Computed values

Task: estimate the r2SCAN meta-GGA result for Heusler GaMnCo₂ (space group Fm-3m, #225).
Answer: mass per unit volume 8.80 g/cm3, energy above the convex hull of competing phases 1 meV/atom, cohesion energy 4.10 eV per atom and N(EF) 0.60 per eV per atom

Task: estimate the WC result for ZnAuHf₄C₂ (space group P-6m2, #187) (remark: doubtful: it includes the strain energy of another functional's geometry).
Answer: E_f -0.7 eV per atom

Task: estimate the r2SCAN+rVV10 result for Al (100)/MoSSe monolayer (Se side down).
Answer: unrelaxed W_sep 0.407 J/m2, vertical distance between the monolayer and the surface 3.152 angstrom, contact work function 4.418 eV and sheet-induced vacuum level shift 0.798 eV

Q: What does r2SCAN+rVV10 give for tetradymite-type Sb₂Te₂Se?
A: The E_exf per unit area is 19.9 meV Å⁻², the monolayer ionization potential is 5.084 eV, the net magnetic moment per unit area of a freestanding monolayer is 0 μB per nm², the calculated minimum vertical gap of the isolated monolayer minus its band gap is 0.21 eV and the calculated bandgap difference ΔEg (isolated layer minus bulk crystal) is 0.66 eV.

Q: What does r2SCAN meta-GGA give for In₅AgHf₄ (space group P4/mmm, #123)?
A: The R(450 nm) is 50 %, the R(550 nm) is 51 %, the R(633 nm) is 53 % and the R(650 nm) is 53 %.

Q: What does r2SCAN meta-GGA give for InCoLa₆ (space group C2/m, #12)?
A: The cobalt electric field gradient (Vzz) is 9.49 ×10²¹ V/m², the EFG asymmetry (Co) is 0.29, the magnitude of the Co quadrupole coupling constant is 96.3 MHz, the highest nuclear quadrupole resonance frequency of cobalt is 20.5 MHz, the indium electric field gradient (Vzz) is 2.16 ×10²¹ V/m² and the EFG asymmetry (In) is 0.44.

Task: estimate the r2SCAN meta-GGA result for Ga₂WTi₃ (space group P4/mmm, #123).
Answer: free-carrier plasma frequency 2.86 eV, Fermi-surface rms average of vF 3.39 ×10⁵ m/s, interconnect figure of merit ρλ 21.5 ×10⁻¹⁶ Ω m², minimum plasma frequency 1.83 eV, largest intraband plasma frequency 3.26 eV and ρ × λ (best axis) 17.1 ×10⁻¹⁶ Ω m²

Task: estimate the r2SCAN meta-GGA result for Sr₂GeO₄ (space group P2₁/m, #11).
Answer: 11 component of the elastic stiffness tensor in Voigt notation 124 GPa, 12 component of the elastic stiffness tensor in Voigt notation 32.8 GPa, 13 component of the elastic stiffness tensor in Voigt notation 60.7 GPa, 22 component of the elastic stiffness tensor in Voigt notation 76.2 GPa, 23 component of the elastic stiffness tensor in Voigt notation 39.5 GPa and 33 component of the elastic stiffness tensor in Voigt notation 144 GPa

Q: What does r2SCAN+rVV10 give for EuAtCl (space group Pnma)?
A: The chlorine electric field gradient (Vzz) is 1.30 ×10²¹ V/m², the EFG asymmetry (Cl) is 0.75, the magnitude of the Cl quadrupole coupling constant is 2.56 MHz and the highest nuclear quadrupole resonance frequency of chlorine is 1.39 MHz.

Q: What does r2SCAN meta-GGA give for RuNp₃Li₃S₈ (space group R-3m, #166)?
A: The closest Ru–S contact distance is 2.47 angstrom, the closest Li–S contact distance is 2.67 angstrom and the closest Np–S contact distance is 2.74 angstrom.

Q: What does r2SCAN meta-GGA give for La3Sn (space group Pm-3m)?
A: The La 5d partial density of states at the Fermi level per eV per La atom is 1.29, the La 4f partial density of states at the Fermi level per eV per La atom is 0.15, the Sn 5s partial density of states at the Fermi level per eV per Sn atom is 0.011 and the Sn 5p partial density of states at the Fermi level per eV per Sn atom is 0.33.

Q: What does r2SCAN+rVV10 give for As₄₇Ge₉Te₄₄ glass (remark: a learned potential made the glass)?
A: The electronic dielectric constant εel is 14.1 and the static dielectric constant is 22.1.

Task: estimate the r2SCAN meta-GGA result for ordered Na₀.₈₇₅Li₀.₁₂₅SrMnH₆ (space group Cm, #8).
Answer: shear modulus 22 GPa and Young's modulus (Y) 56 GPa

Q: What does r2SCAN meta-GGA give for Gd3LuV4O16 (space group C222)?
A: The lutetium electric field gradient (Vzz) is 11.1 ×10²¹ V/m², the EFG asymmetry (Lu) is 0.20, the magnitude of the Lu quadrupole coupling constant is 941 MHz and the highest nuclear quadrupole resonance frequency of lutetium is 201 MHz.

Task: estimate the r2SCAN+U shifted to the HSE06 gap result for InCrB₂O₆ (space group R-3, #148).
Answer: ordinary refractive index at 589 nm 1.93 and refractive index nc at 589 nm 1.83

Task: estimate the r2SCAN meta-GGA result for Pt₂YbSi (space group Pnma, #62).
Answer: Yb 5d partial density of states at the Fermi level per eV per Yb atom 0.41, Yb 4f partial density of states at the Fermi level per eV per Yb atom 3.98, Pt 5d partial density of states at the Fermi level per eV per Pt atom 0.21 and Si 3p partial density of states at the Fermi level per eV per Si atom 0.27